crystal	symmetry	functional	result
C₁₀H₁₁NO₂	P1̄	r2SCAN+rVV10	shear modulus of elasticity 7.6 GPa; Young's modulus (Y) 19.6 GPa; Poisson's ratio (μ) 0.29; mass density 1.44 g/cm3; incompressibility K 14.3 GPa; A_U 3.7
MgZrPd₂	P6₃/mmc	r2SCAN+SOC	mean density of states in a window of roughly ±0.2 eV centred on E_F 0.607 states/eV per atom